DFT results

At the r2SCAN+D4 level, beta-KrF2 in P42/mnm shows a volume of the unit cell (6 atoms) of 118.9 Å³. At the optB86b-vdW level, MnAl2O4 spinel in Fd-3m shows a volume of the unit cell (56 atoms) of 556.6 Å³. At the AM05 level, HgIn2S4 in #227 shows a volume of the unit cell (56 atoms) of 1294 Å³. According to r2SCAN+U+rVV10, AgCrF6 in #2 has a volume of the unit cell of 99.20 Å³ and a number of atoms in the cell of 8. At the r2SCAN+rVV10 level, Ga2ZrI6 in #148 shows a volume of the unit cell (hexagonal axes, Z = 3) of 1015 Å³ and a volume per atom of 37.61 Å³. At the HSEsol level, BaMg16Zn15Te32 in #22 shows a volume of the unit cell (Z = 4) of 7962 Å³. According to vdW-DF3-opt2, BiCdO2Br in #11 has a volume of the unit cell of 201.7 Å³, a number of formula units Z of 2 and a volume per atom of 20.17 Å³. According to DFT-r2SCAN, rocksalt GaN has a volume of the unit cell (Z = 4) of 75.60 Å³. According to MACE-MPA-0 (machine-learned potential), Na5CuN2 in #139 has a volume of the unit cell of 376.8 Å³, a number of formula units Z of 2 and a volume per atom of 23.55 Å³. At the rev-vdW-DF2 level, WMoP2I2 in Pmc21 shows a volume of the unit cell of 265.7 Å³ and a number of atoms in the cell of 12. At the DFT-r2SCAN level, delafossite CuCoO2 in #166 shows a volume of the unit cell (hexagonal axes) of 117.2 Å³ and a number of formula units Z of 3. At the MACE-MPA-0 (machine-learned potential) level, hexagonal close-packed Mg shows a volume of the unit cell (2 atoms) of 45.51 Å³. According to DFT-PBEsol, NpSi2 in C2/c has a volume of the unit cell (Z = 4) of 211.3 Å³. At the DFT-PBE level, zincblende GaP in #216 shows a volume of the unit cell of 170.6 Å³ and a number of formula units Z of 4. At the MACE-MPA-0 (machine-learned potential) level, defect chalcopyrite ZnIn2Se4 shows a volume of the unit cell of 399.7 Å³ and a number of formula units Z of 2. At the DFT-r2SCAN level, CaZnBi2 in #139 shows a volume of the unit cell (Z = 4) of 444.0 Å³.